First-principles data

## BaCa$_{4}$Se$_{5}$ (R$\bar{3}$m), temperature: 300, bands: hse06, carriers: holes, doping: 19
AMSET (r²SCAN's bands fitted to HSE06's, with spin-orbit coupling) results
mobility of holes at 300 K by AMSET: 20 cm²/(V s)
mobility of holes at 300 K by AMSET along the second-best axis: 17 cm²/(V s)
share of polar phonons in the pure crystal's scattering of holes at 300 K: 99 %
rate at which polar phonons scatter holes in the pure crystal at 300 K: 128.1 per ps
mobility with 10¹⁹ holes per cm³ at 300 K by AMSET: 37 cm²/(V s)
conductivity with 10¹⁹ holes per cm³ at 300 K by AMSET: 60 S/cm